First-principles data

DFT-r2SCAN run on Cu1 Pd2 Sn1 (No. 225) finished: wavelength (dip in reflectance) = 420 nm, reflectance (dip in reflectance) = 26 %
DFT-r2SCAN run on Se3 V2 (No. 11), neutral missing Se atom, site 2e at 0.74 0.25 -0.0, Se-rich finished: formation energy = 2.64 eV
r²SCAN+rVV10 run on KPuSe4 (P4/nbm) finished: electron density of states mass = 10 m_e, effective density of conduction states at 300 K = 8.4e+20 per cm³, distance to the next conduction band of its spin = 0.00 eV, hole mass = 7.9 m_e, hole density of states mass = 10 m_e, effective density of valence states at 300 K = 8.3e+20 per cm³
r²SCAN shifted to the HSE06 gap run on F7 Pu2 Tl1 (No. 65) finished: onset of direct absorption at 1 per μm = 3.74 eV, calculated onset above band gap = 0.49 eV, onset of direct absorption at 10 per μm = 6.28 eV, direct absorption at 589 nm = 0.00 per μm, efficiency of an ideal solar cell 0.5 μm thick by direct absorption = 0.9 %